Computed values

formula; space group; case; method; remark; result; measured
HfNb3O6; No. 148; -; r2SCAN; -; elastic constant (C15) -17.3 GPa; -
Y(SeO3)F; No. 2; -; r2SCAN; -; "field gradient Vzz (Y) -1.67 ×10²¹ V/m²; field gradient's asymmetry (Y) 0.99; field gradient Vzz (Se) -35.7 ×10²¹ V/m²; field gradient's asymmetry (Se) 0.18; field gradient Vzz (F) 3.52 ×10²¹ V/m²; field gradient's asymmetry (F) 0.16"; -
MgZrTeO6; P-31c; at 300 K; r2SCAN; -; "lattice thermal conductivity (a) 4.9 W/(m K); lattice thermal conductivity (b) 4.9 W/(m K); lattice thermal conductivity (c) 3.0 W/(m K)"; -
K2PdAs2; No. 63; -; r2SCAN+rVV10; -; "mean Bader charge (K) 0.77 e; mean Bader charge (Pd) -0.31 e; mean Bader charge (As) -0.62 e"; -
Sc2IrBiO8; Cmmm; neutral Ir-on-Sc antisite, 24-atom cell; optB88-vdW; not the ground state; "calculated widest gap near the Fermi level 0.391 eV; calculated gap between filled and empty levels 0.000 eV"; -
amorphous Al61Si30Hf9 oxynitride with 49% N; -; -; r2SCAN+rVV10; a learned potential made the glass; "density 3.779 g/cm³; Young's modulus 172.748 GPa; mean coordination of the cations 4.329; mean bond length 1.844 Å; formation energy -2.190 eV/atom"; -
ThSbNSe2; No. 129; -; r2SCAN+rVV10; -; formation energy -1.3 eV per atom; -
La2Al3Ge; P-6m2; -; r2SCAN; -; "states at the Fermi level per eV per atom of its element (La 5d) 0.76; states at the Fermi level per eV per atom of its element (La 4f) 0.061; states at the Fermi level per eV per atom of its element (Al 3p) 0.17; states at the Fermi level per eV per atom of its element (Ge 4s) 0.019; states at the Fermi level per eV per atom of its element (Ge 4p) 0.18"; -
Ti2Cr2C3N; No. 166; -; MACE-MPA-0 (machine-learned potential); -; formation energy -0.7 eV per atom; -
Tl2NpI2Cl4; No. 12; -; r2SCAN+rVV10; -; site moments (Np) 2.87 μB; -
LiN3 (lithium azide); No. 12; S on the N site, lattice site 4i, frac. coords [0.38, 0, 0.26]; r2SCAN with HSE06 band edges; further charges may be stable; emission width at 300 K (hole capture at charge -1) 0.72 eV; -
La3Al4Ge2; No. 12; -; r2SCAN; -; "elastic constant (C44) 59.7 GPa; elastic constant (C55) 46.2 GPa; elastic constant (C66) 60.9 GPa; elastic constant (C15) -18.6 GPa; elastic constant (C25) -2.4 GPa; elastic constant (C35) -14.4 GPa"; -
Ba2CuAu3Al4; P-4m2; -; r2SCAN; -; "absorption of a small sphere in water (400 to 700 nm) 25 μm²/μm³; absorption of a small sphere in water (700 to 1350 nm) 4.8 μm²/μm³"; -
C12H18Au2CuN6; P21; -; r2SCAN+rVV10; -; elastic constant (C46) -3.2 GPa; -
LuBiO3; No. 161; -; r2SCAN shifted to the HSE06 gap+SOC; -; "refractive index at 589 nm (across c) 2.31; refractive index at 589 nm (along c) 2.26"; -
lanthanum hafnium oxide pyrochlore; -; -; r2SCAN; -; "bulk over shear modulus 1.85; longitudinal sound speed 6.17 km/s; transverse sound speed 3.45 km/s; mean sound speed 3.84 km/s; Debye temperature 473 K; minimum lattice thermal conductivity 1.2 W/(m K)"; -
PtGeSe4; No. 12; -; r2SCAN and r2SCAN+rVV10; -; highest polar longitudinal frequency 257 cm-1; -
FeS6F2; No. 2; -; r2SCAN+rVV10; has imaginary modes; "most imaginary phonon frequency -91 cm-1; highest phonon frequency 543 cm-1; highest longitudinal phonon frequency at gamma 543 cm-1"; -
La6P5S; C2/m; (010) surface, 18.9 Å film; r2SCAN; -; surface energy 1.4 J/m²; -
InGaPSb; No. 25; +1% equibiaxial strain in (100); PBEsol; without LO-TO splitting; highest zone-center phonon frequency 296 cm⁻¹; -
Cu2Ga2TeS3; C2; -; HSE06+SOC; -; undoped Seebeck coefficient (900 K) -618 μV/K; -
Zr3Al2O; No. 213; -; SevenNet-0 (machine-learned potential); -; formation energy -1.2 eV per atom; -
Ir4SiP; No. 123; -; r2SCAN; -; "resistivity rise at 300 K 0.37 % per K; resistivity at 77 K 1.1 μΩ cm; resistivity of 8nm wire along best of three axes at 300 K 14 μΩ cm; current weighted mean free path at 300 K 11 nm; Drude lifetime at 300 K 10 fs; electronic thermal conductivity by Wiedemann Franz at 300 K 110 W/(m K)"; -
γ-indium(II) selenide; -; -; M05; -; calculated smallest direct gap 2.014 eV; smallest direct gap = 1.35 eV (rhombohedral)